First-principles data

r2SCAN meta-GGA run on CaBe2Ge2-type Pd₂Sb₂Sr finished: states at the Fermi level per eV per atom of its element (Sr 4d) = 0.33, states at the Fermi level per eV per atom of its element (Pd 4d) = 0.28, states at the Fermi level per eV per atom of its element (Sb 5s) = 0.050, states at the Fermi level per eV per atom of its element (Sb 5p) = 0.47
r2SCAN meta-GGA run on Sr3Ir2Zn4 in C2/m finished: mean Bader basin volume (Sr) = 20.0 Å³, mean Bader basin volume (Ir) = 31.8 Å³, mean Bader basin volume (Zn) = 21.7 Å³
r2SCAN+U+rVV10 run on CoSnF7 in P-1 finished: density = 4.61 g/cm³, energy above competing phases = 4 meV/atom
r2SCAN+rVV10 run on P63/mmc Pr(0001) on Cmcm CrB(111) finished: work of separation = 3.26 J/m², shortest distance across = 2.54 Å, contact potential = -1.80 eV
r2SCAN+U run on Hg2Mn3O8 in C2/m finished: volume = 12 Å³/atom
r2SCAN+rVV10 run on AgAl5Te8 in F-43m finished: formation energy = -0.4 eV/atom
r2SCAN+rVV10 and r2SCAN run on In2GaF5 in C2/c finished: strongest infrared line = 533 cm-1, strongest infrared line's intensity = 481 km/mol, total infrared intensity = 2646 km/mol, highest polar longitudinal frequency = 594 cm-1
r2SCAN+rVV10 run on triclinic C₂₂H₁₈N₄O₂S₂ in P1̄, no. 2 finished: hole mass (at 14° from [10−1]) = 2.2 m_e, hole mass (at 3° from b) = 13 m_e
r2SCAN+rVV10 with independent particles and HSE06's gap, at long wavelengths run on monoclinic Na₂NpSe₃ in C2/m, no. 12, gap: HSE06, wavelength: 248, thickness: 500 finished: long-wave refractive index by independent particles = 2.37, long-wave birefringence by independent particles = 0.160
r2SCAN meta-GGA run on monoclinic C₃Nb₂P₃V₄ in C2/c, no. 15 finished: reflectance (450 nm) = 47 %, reflectance (550 nm) = 51 %, reflectance (633 nm) = 52 %, reflectance (650 nm) = 53 %
r2SCAN meta-GGA run on tetragonal BaPd₂Zn₂ in I4/mmm, no. 139 (remark: metallic, and in good metals electrons carry most of the heat) finished: bulk over shear modulus = 3.26, longitudinal sound speed = 3.59 km/s, transverse sound speed = 1.67 km/s, mean sound speed = 1.89 km/s, Debye temperature = 203 K, minimum lattice thermal conductivity = 0.50 W/(m K)
r2SCAN meta-GGA run on orthorhombic B₃Mn₂(151) surface in Cmcm, no. 63 finished: surface energy = 2.0 J/m2